Simulation summary

1. cubic sodium hydride [Fm3̄m]: DFT (PBE) unit cell volume 112.6 Å³, number of atoms in the cell 8, volume per atom 14.08 Å³
2. orthorhombic strontium metaborate [Pbcn]: hybrid DFT (HSE06) unit cell volume (Z = 4) 348.3 Å³
3. rhombohedral thallium bismuth telluride [R3̄m]: r2SCAN+rVV10 unit cell volume (hexagonal axes) 416.3 Å³, number of formula units Z 3, volume per atom 34.69 Å³
4. orthorhombic Al₂Fe₃Si₄ [Cmcm]: DFT (PBEsol) unit cell volume 438.1 Å³, number of formula units Z 4
5. WRu2Si [P4/mmm]: PET-OMAD-S (machine-learned potential) unit cell volume (Z = 1) 53.43 Å³
6. BaCuAg [Amm2]: hybrid DFT (HSE06) unit cell volume 170.1 Å³, number of formula units Z 2, volume per atom 28.35 Å³
7. tetragonal WTaN [P4/nmm]: optPBE-vdW unit cell volume 76.42 Å³, number of atoms in the cell 6
8. orthorhombic TaCs₂PAs [Immm]: DFT (PBEsol) (remark: doubtful: it relaxed to a cell whose proportions differ from the given one's by over 8%) unit cell volume (Z = 2) 339.7 Å³